Computed values

DFT (r2SCAN) run on Ca2PbF8 [C2/m, #12] finished: magnetic moment = 0.00 μB per formula unit
DFT (r2SCAN) run on Fe3Al (triiron aluminide) [Immm, #71] finished: magnetic moment = 7.43 μB per formula unit
DFT (PBE) run on Y6V6P17 [Fmm2, #42] finished: magnetic moment = 0.00 μB per formula unit
PW91 run on FeAl2B6 [C2/m, #12] (remark: another spin order may be lower) finished: magnetic moment = 2.17 μB per formula unit
DFT (r2SCAN) run on InAlP2 [Pmc21] finished: magnetic moment = 0.00 μB per formula unit
DFT (r2SCAN) run on Ga9ON7 [P3m1, #156] finished: magnetic moment = 0.00 μB per formula unit
DFT (r2SCAN) run on Rh3Co13 [Cmm2] (remark: another spin order may be lower) finished: magnetic moment = 25.80 μB per formula unit
DFT (r2SCAN) run on NiB (nickel monoboride) [Cmcm, #63] finished: magnetic moment = 0.00 μB per formula unit
r²SCAN+rVV10 run on Tl2SiF6 [Fm-3m] finished: magnetic moment = 0.00 μB per formula unit
HSE06+D3 run on V2OCl4 [C2/m, #12] finished: magnetic moment = 0.00 μB per formula unit
DFT (r2SCAN) run on GaCrO3 [C2/m, #12] finished: magnetic moment = 0.00 μB per formula unit
DFT (r2SCAN) run on NpIr2 [Fd-3m] finished: magnetic moment = 3.58 μB per formula unit
r²SCAN+U run on TlY16BiNi14O56 [C2/m, #12] finished: magnetic moment = 0.00 μB per formula unit
r²SCAN+rVV10 run on RbRa2SbBr2 [P6_3/mmc, #194] finished: magnetic moment = 0.00 μB per formula unit
DFT (r2SCAN) run on TlNiPO4 [C2/c] finished: magnetic moment = 0.00 μB per formula unit
DFT (r2SCAN) run on SrNb2V2O11 [R-3m, #166] finished: magnetic moment = 0.00 μB per formula unit